* Ta3Sc2S6 (R32): r2SCAN unit cell volume (hexagonal axes) 580.2 Å³, number of atoms in the cell 33, volume per atom 17.58 Å³
* B3 BeSe: HSEsol unit cell volume (8 atoms) 134.2 Å³
* chalcopyrite LiInTe2: PBEsol cell volume V 518.3 Å³, number of formula units Z 4, volume per atom 32.39 Å³
* NbS2 (R-3m): optB88-vdW cell volume (hexagonal axes) 181.7 Å³, number of formula units Z 3
* NaFe4N4 (P1): r2SCAN unit-cell volume 102.6 Å³, number of formula units Z 1
* TlPbI3 (Cmcm): r2SCAN volume of the unit cell 845.2 Å³, number of formula units Z 4
* Y4Ga2O9 (P21/c): r2SCAN unit cell volume 841.2 Å³, number of formula units Z 4, volume per atom 14.02 Å³
* Ba5La (P4/mmm): PBEsol conventional cell volume (6 atoms) 314.7 Å³
* IrCoAl2 (P4/mmm): r2SCAN unit cell volume (8 atoms) 99.49 Å³, volume per atom 12.44 Å³
* Ba2ZrTaO6 (P4/mmm): PBE cell volume 145.8 Å³, number of formula units Z 1
* BaMgAsH (P3m1): WC unit-cell volume 86.28 Å³, number of atoms in the cell 4
* anti-PbCl2-type Rb2S: PBEsol unit cell volume (12 atoms) 409.5 Å³
* SnGeO2 (P4mm): r2SCAN+rVV10 volume of the unit cell 61.21 Å³, number of atoms in the cell 4, volume per atom 15.30 Å³
* Fe4Ni3PtSi16 (I4/mmm): r2SCAN cell volume V 627.8 Å³, number of formula units Z 2
* CaMgZr2N4 (I-4m2): r2SCAN unit cell volume 197.6 Å³, number of formula units Z 2
* HgSi2F6 (P21/c): r2SCAN+D4 unit cell volume 291.4 Å³, number of formula units Z 2
* Ge2S2SeTe (P3m1): LDA unit cell volume 125.2 Å³, number of formula units Z 1, volume per atom 20.86 Å³
* MoPt2-type CrNi2: HSE06 unit cell volume (6 atoms) 62.77 Å³, volume per atom 10.46 Å³
* Pa2Os6B (Fm-3m): r2SCAN+rVV10 unit cell volume (Z = 4) 556.2 Å³, volume per atom 15.45 Å³
* BaTeO4 (P21/c): SevenNet-l3i5+D3(BJ) (machine-learned potential) unit cell volume (Z = 4) 413.6 Å³
* Mg2Al2Se5 (P-3m1): PET-MAD-S 1.6+D3(BJ) (machine-learned potential) unit-cell volume (9 atoms) 205.7 Å³
* CdBiO2Cl (P21/m): PBE+D3(BJ) unit cell volume 191.1 Å³, number of atoms in the cell 10
* Ta3Mn (P4/mmm): PBEsol volume of the unit cell 63.20 Å³, number of atoms in the cell 4
* HfZr5C5 (Cm): r2SCAN unit cell volume (22 atoms) 313.1 Å³, volume per atom 14.23 Å³